Task: estimate the DFT-PBE result for LuCoB2 [Pnma, #62].
Answer: total magnetic moment per formula unit 0.00 μB

Task: estimate the DFT-r2SCAN result for SiOS [P2_12_12_1, #19].
Answer: total spin moment 0.00 μB per formula unit

Q: What does DFT-r2SCAN give for LiTi3O6 [C2/m, #12]?
A: The total spin moment is 0.00 μB per formula unit.

Task: estimate the r2SCAN+rVV10 result for MgPd5P4 [P2_1/c, #14].
Answer: net moment per formula unit 0.00 μB

Task: estimate the DFT-PBEsol result for N-melilite (Y2Si3O3N4).
Answer: magnetic moment 0.00 μB/formula unit

Task: estimate the r2SCANh result for rhombohedral BaBiO3 [R-3].
Answer: total magnetic moment 0.00 μB/formula unit

Task: estimate the r2SCAN+rVV10 result for Ba2ZrTe4 [Pbam, #55].
Answer: total spin moment 0.00 μB per formula unit

Task: estimate the DFT-r2SCAN result for KMg6AlGe3O13(OH)F [P-1].
Answer: net moment per formula unit 0.00 μB